At the r2SCAN + SOC level, Ag2 Mn1 Pd5 (I4/mmm) shows a magnetic hardness parameter κ of 0.57, a theoretical maximum energy product of 47 kJ/m³ and a spin magnetization of 0.48 T.